We ran PET-MAD-S 1.6 (machine-learned potential) on SrTiO3 (space group Amm2, orthorhombic) and found that its unit cell volume is 119.5 Å³ and its number of formula units Z is 2.
When Ac2SeS2 (space group P-3m1, trigonal) is calculated with r2SCAN+rVV10, the cell volume is 152.8 Å³ and the number of atoms in the cell is 5.
We ran PBE on TaVCSi (space group R3m, rhombohedral) and found that its unit-cell volume (hexagonal axes) is 156.0 Å³, its number of atoms in the cell is 12 and its volume per atom is 13.00 Å³.
When Th2CSb (space group R-3m) is calculated with vdW-DF3-opt2, the conventional cell volume (hexagonal axes) is 296.0 Å³, the number of formula units Z is 3 and the volume per atom is 24.67 Å³.
When Be2AgGaSe4 (space group I-42m, tetragonal) is calculated with MACE-MPA-0+D3(BJ) (machine-learned potential), the cell volume (Z = 2) is 327.5 Å³ and the volume per atom is 20.47 Å³.
When LiAl5Sb4Te2 (space group Cm, monoclinic) is calculated with r2SCAN+rVV10, the volume of the unit cell (24 atoms) is 700.8 Å³ and the volume per atom is 29.20 Å³.
When Li8PoTe3 (space group Pm-3m) is calculated with PET-MAD-S 1.6 (machine-learned potential), the conventional cell volume is 281.0 Å³ and the number of formula units Z is 1.
When NiF3 (space group Pm-3m, cubic) is calculated with optB88-vdW, the unit-cell volume is 51.63 Å³, the number of atoms in the cell is 4 and the volume per atom is 12.91 Å³.
When Al6NP4As (space group P3m1, trigonal) is calculated with r²SCAN, the unit-cell volume (12 atoms) is 229.0 Å³.
When SrMg7O8 (space group P3m1, trigonal) is calculated with r2SCAN0+SOC, the unit cell volume (16 atoms) is 202.2 Å³.
When TbAu2Cd (space group Fm-3m) is calculated with r²SCAN, the unit-cell volume (Z = 4) is 332.8 Å³.
We ran PBEsol on ordered Sn0.25Si0.75 (space group Pmn2_1, orthorhombic) and found that its unit cell volume is 185.4 Å³ and its number of atoms in the cell is 8.
We ran PET-OMAD-S (machine-learned potential) on CdSnO2 (space group P21/m) and found that its cell volume V (Z = 4) is 257.6 Å³.
When MoRhAl (space group I4mm, tetragonal) is calculated with HSEsol, the cell volume is 82.52 Å³ and the number of atoms in the cell is 6.
When CdGeAs2 (space group P-4m2, tetragonal) is calculated with PBEsol+D3, the cell volume V is 97.87 Å³, the number of atoms in the cell is 4 and the volume per atom is 24.47 Å³.
We ran HSE06 on ordered Ca2Ir2GaSi0.5Ge0.5 (space group I4mm, tetragonal) and found that its unit-cell volume (24 atoms) is 494.7 Å³ and its volume per atom is 20.61 Å³.